Ga9Ca3Ge2 (Immm) | r²SCAN | ħω_p (intraband, unscreened) 4.73 eV | lowest principal unscreened plasma frequency 4.57 eV | ħω of the lowest plasmon 13.64 eV | plasmonic quality factor −ε1/ε2 at 633 nm 0.32 | solar energy absorption of an opaque layer 30 % | light transmittance τv of a 10 nm layer 18 %
Al3Ga3Mg2 (Pmmm) | r²SCAN | ħω_p (intraband, unscreened) 9.54 eV | lowest principal unscreened plasma frequency 9.40 eV | ħω of the lowest plasmon 14.18 eV | plasmonic quality factor −ε1/ε2 at 633 nm 1.4 | solar energy absorption of an opaque layer 13 % | light transmittance τv of a 10 nm layer 9 %
Cu7AgAu4 (C2/m) | r²SCAN | ħω_p (intraband, unscreened) 6.43 eV | lowest principal unscreened plasma frequency 5.94 eV | plasmonic quality factor −ε1/ε2 at 633 nm 1.1 | solar energy absorption of an opaque layer 24 % | light transmittance τv of a 10 nm layer 36 % | bandwidth of hyperbolic dispersion 0.00 eV
Pt3Rh2Ta3 (Immm) | r²SCAN | ħω_p (intraband, unscreened) 4.53 eV | lowest principal unscreened plasma frequency 3.18 eV | ħω of the lowest plasmon 13.79 eV | solar energy absorption of an opaque layer 39 % | light transmittance τv of a 10 nm layer 15 % | bandwidth of hyperbolic dispersion 0.00 eV
GaAuPdZr (F-43m) | r²SCAN | ħω_p (intraband, unscreened) 5.09 eV | ħω of the lowest plasmon 13.41 eV | plasmonic quality factor −ε1/ε2 at 633 nm 0.21 | solar energy absorption of an opaque layer 45 % | light transmittance τv of a 10 nm layer 30 % | mean imaginary part of the interband dielectric function from 800 to 2500 nm 23
Sn12Ag4Ca (Im-3) | r²SCAN | ħω_p (intraband, unscreened) 3.08 eV | ħω of the lowest plasmon 12.34 eV | plasmonic quality factor −ε1/ε2 at 633 nm 0.86 | solar energy absorption of an opaque layer 27 % | light transmittance τv of a 10 nm layer 18 % | mean imaginary part of the interband dielectric function from 800 to 2500 nm 77
ZrHfC (C2/m) | r²SCAN | ħω_p (intraband, unscreened) 3.45 eV | lowest principal unscreened plasma frequency 2.48 eV | ħω of the lowest plasmon 16.70 eV | solar energy absorption of an opaque layer 53 % | light transmittance τv of a 10 nm layer 44 % | bandwidth of hyperbolic dispersion 0.00 eV
BaAgTe2Se4 (I-42m) | r²SCAN+rVV10 | ħω_p (intraband, unscreened) 4.12 eV | lowest principal unscreened plasma frequency 1.90 eV | ħω of the lowest plasmon 14.27 eV | plasmonic quality factor −ε1/ε2 at 633 nm 0.24 | solar energy absorption of an opaque layer 52 % | light transmittance τv of a 10 nm layer 54 %